Q: What does AM05 give for FeNi2Sn3 (Cmmm)?
A: The cell volume V is 199.4 Å³ and the number of atoms in the cell is 12.

Task: estimate the HSE06 result for hexagonal BaBr2 (P-62m).
Answer: volume of the unit cell 309.0 Å³ and number of formula units Z 3

Q: What does SevenNet-l3i5 (machine-learned potential) give for hcp Pt (P6_3/mmc)?
A: The cell volume V is 31.58 Å³ and the number of atoms in the cell is 2.

Task: estimate the PET-MAD-S 1.6 (machine-learned potential) result for V5Sn (Cmmm).
Answer: unit cell volume 174.3 Å³ and number of atoms in the cell 12